crystal & symmetry & theory & reflectance (450 nm) [%] & reflectance (550 nm) [%] & reflectance (633 nm) [%] & reflectance (650 nm) [%] \\
\hline
monoclinic lanthanum yttrium sulfide (La$_3$Y$_4$S$_8$) & C2/m & r2SCAN & 8 & 12 & 31 & 37 \\
tetragonal intermetallic Sc$_3$RuRh$_2$ & P4/mmm & r2SCAN & 36 & 39 & 54 & 56 \\
rhombohedral intermetallic NiCu$_3$ & R-3m & r2SCAN & 59 & 66 & 69 & 69 \\
Mg2NiZn3 & R-3m & r2SCAN & 62 & 65 & 61 & 61 \\
monoclinic intermetallic La$_3$Co$_2$Ga$_3$ & C2/m & r2SCAN & 56 & 52 & 54 & 55 \\
rhombohedral intermetallic Y$_3$RhZn$_8$ & R3m & r2SCAN & 50 & 55 & 55 & 55 \\
tetragonal intermetallic Pd$_2$AgZn$_3$ & P4/mmm & r2SCAN & 47 & 66 & 79 & 81 \\
orthorhombic intermetallic CoRh$_2$Al$_8$ & Immm & r2SCAN & 50 & 46 & 47 & 47 \\
tetragonal intermetallic MgIn$_2$Ga & P4/mmm & r2SCAN & 88 & 89 & 87 & 87 \\
orthorhombic intermetallic TiAgAl & Cmcm & r2SCAN & 53 & 56 & 56 & 56 \\
monoclinic Y$_6$AsP$_3$S$_2$ & C2/m & r2SCAN & 30 & 24 & 21 & 20 \\
monoclinic intermetallic YAg$_3$Zn & P2$_1$/m & r2SCAN & 67 & 73 & 75 & 75 \\
tetragonal thallium barium iodide (TlBa$_5$I$_4$) & I4/m & r2SCAN+rVV10 & 19 & 28 & 30 & 31 \\
Sc2VC3 & Pbam & r2SCAN & 36 & 37 & 40 & 40 \\
tetragonal intermetallic TiPd$_4$ & I4/m & r2SCAN & 72 & 68 & 59 & 59 \\
Zr9Ta4Pt & P63/mmc & r2SCAN & 54 & 54 & 60 & 60 \\
tetragonal barium rhodium silver antimonide (BaRhAgSb$_2$) & P4/nmm & r2SCAN+rVV10 & 32 & 30 & 42 & 43 \\
orthorhombic intermetallic Nb$_2$Pd$_8$Ga & Immm & r2SCAN & 62 & 58 & 60 & 60 \\
CaAuIn5 & P4/mmm & r2SCAN & 66 & 72 & 73 & 73 \\
tetragonal intermetallic Mg$_2$MoPd$_9$ & P4/mmm & r2SCAN & 62 & 62 & 65 & 66 \\
monoclinic intermetallic Y$_4$Rh$_4$Ga & C2/m & r2SCAN & 51 & 51 & 53 & 54 \\
cubic intermetallic Ti$_6$Ir$_7$Ga$_{16}$ & Fm-3m & r2SCAN & 49 & 59 & 61 & 61 \\
HfZrSi & Fmmm & r2SCAN & 48 & 49 & 51 & 51 \\
Fe2WGa & Fm-3m & r2SCAN & 52 & 52 & 53 & 53 \\